First-principles data

[DFT-LDA] orthorhombic barium sulphate [Cmcm]: cell volume V (24 atoms) = 382.7 Å³